Computed values

Calculations on Li3MnCu2 in Pmmn with r2SCAN meta-GGA yield a total spin moment per formula unit of 0.00 μB.
With DFT (PBEsol), we obtain for Cu5S2Cl3 in C2 a magnetic moment of 0.00 μB per formula unit.
Calculations on SiO2 in Fd-3m with r2SCAN meta-GGA yield a net moment of 0.00 μB per formula unit.
Calculations on Fe3RuO6 in R3 with r2SCAN+U (remark: the magnetic order is undecided) yield a magnetic moment of 6.0 μB per formula unit.
With r2SCAN meta-GGA, we obtain for Ba3MgSb2O9 in P63/mmc a magnetic moment of 0.00 μB per formula unit.
With r2SCAN+U, we obtain for KVWCl6 in P3 a magnetic moment of 0.00 μB/formula unit.
With DFT (PBEsol), we obtain for Na4Zr5S11 in P2/m a total spin moment per formula unit of 0.00 μB.
With r2SCAN meta-GGA, we obtain for Gd2US5 in Pnma (remark: the magnetic order is undecided) a total spin moment per formula unit of 2.0 μB.
Calculations on TiNb2Ga in P42/mmc with DFT (PBE) yield a net moment of 0.00 μB/formula unit.
With r2SCAN meta-GGA, we obtain for CoFeMo2N4 in P21/m a total magnetic moment of 0.00 μB per formula unit.
Calculations on CeNiP in P63/mmc with r2SCAN meta-GGA yield a total spin moment of 1.01 μB/formula unit.
Calculations on CaCu2Sn in Fm-3m with r2SCAN meta-GGA yield a magnetic moment per formula unit of 0.00 μB.